We ran r²SCAN on GeNbRh (space group Pnma) and found that its cell volume is 184.7 Å³ and its number of formula units Z is 4.

When B$_{4}$OsY (space group Pbam) is calculated with r²SCAN, the cell volume (24 atoms) is 244.8 Å³ and the volume per atom is 10.20 Å³.